Formula & Space group & Case & Functional & Heat-carrier mean free path (median) [nm] & Median phonon group velocity (heat-carrying modes) [km/s] & Median τ$_{ph}$ (heat carriers) [ps] \\
\hline
MgBa$_{2}$P$_{2}$ & Ibam & calculated at 300 K & r2SCAN+rVV10 & 30 & 2.0 & 12 \\
chalcopyrite copper gallium selenide & I$\bar{4}$2d & calculated at 600 K & DFT-r2SCAN & 110 & 2.5 & 49 \\
Mg2NiO3 & P-3m1 & at 300 K & r2SCAN+U & 41 & 4.7 & 8.2 \\
magnesium sulphide & R3m & calculated at 600 K & DFT-r2SCAN & 30 & 3.3 & 7.3 \\
In$_{2}$ZnGeN$_{4}$ & I$\bar{4}$2m & calculated at 300 K & DFT-r2SCAN & 210 & 3.2 & 56 \\
CaBa$_{2}$C$_{6}$O$_{6}$N$_{6}$ & R$\bar{3}$ & calculated at 300 K & DFT-r2SCAN & 23 & 2.5 & 6.7 \\
β-chromium oxide hydroxide & Pmn2$_{1}$ & calculated at 300 K & r2SCAN+U & 86 & 4.6 & 17 \\